Computed values

monoclinic Cs2CoO3 (cesium cobalt oxide) in C2/m by DFT-HSE06 => volume of the unit cell 538.6 Å³, number of atoms in the cell 24
monoclinic LiSbSiO5 in C2/c by DFT-r2SCAN => volume of the unit cell (Z = 4) 370.9 Å³